[DFT-r2SCAN] Pd2AuIn (Fm-3m): ΔE_hull = 34 meV per atom, cohesion energy = 3.95 eV atom⁻¹, N(EF) = 0.36 per eV per atom, γ_bare = 3.36 mJ/(mol K²), ρ_calc = 13.04 g cm⁻³, formation energy with SOC = -0.445 eV atom⁻¹
[r2SCAN+rVV10] Re₂O₅(SO₄)₂ (Pba2): phonon contribution to the entropy (T = 50 K) = 37 J/(mol K), phonon contribution to the entropy (T = 100 K) = 94 J/(mol K), phonon contribution to the entropy (T = 200 K) = 209 J/(mol K), phonon contribution to the entropy (T = 298 K) = 308 J/(mol K), phonon contribution to the entropy (T = 600 K) = 532 J/(mol K), phonon contribution to the entropy (T = 1000 K) = 728 J/(mol K)
[DFT-r2SCAN] CaCo₂B₂ (I4/mmm): ΔE_hull = 0.0 meV per atom, cohesion energy = 5.13 eV atom⁻¹, N(EF) = 0.16 per eV per atom, γ_bare = 1.85 mJ/(mol K²), ρ_calc = 4.82 g cm⁻³
[DFT-r2SCAN] Cr₂CoIr₅ (Amm2): ΔE_hull = 56 meV per atom, cohesion energy = 6.08 eV atom⁻¹, N(EF) = 0.76 per eV per atom, γ_bare = 14.40 mJ/(mol K²), ρ_calc = 17.39 g cm⁻³, formation energy with SOC = -0.166 eV atom⁻¹
[DFT-r2SCAN] InGaN₂ (I-42d): V(300 K) = 13.43 Å³ per atom, density ρ at T = 300 K = 6.57 g cm⁻³, bulk modulus without zero-point or thermal effects = 166 GPa, volumetric elastic modulus at 0 K = 162 GPa, volumetric elastic modulus at 300 K = 161 GPa, isobaric heat capacity at 300 K = 74.8 J/(mol K)
[DFT-r2SCAN] Sr2PdAu3Al4 (P-4m2): ΔE_hull = 16 meV per atom, cohesion energy = 3.96 eV atom⁻¹, N(EF) = 0.45 per eV per atom, γ_bare = 10.7 mJ/(mol K²), ρ_calc = 7.78 g cm⁻³, formation energy with SOC = -0.748 eV atom⁻¹
[r2SCAN+rVV10] LaMo₆Te₈ (R-3): ΔE_hull = 27 meV per atom, cohesion energy = 4.53 eV atom⁻¹, N(EF) = 0.63 per eV per atom, γ_bare = 22.4 mJ/(mol K²), ρ_calc = 7.65 g cm⁻³, formation energy with SOC = -0.502 eV atom⁻¹
[PBEsol+DMFT] Ta₂W, (001)-cut slab, roughly 10 Å in thickness, outermost Ta sites occupied by Ti: electronic specific heat coefficient = 5.154 mJ/(mol K²)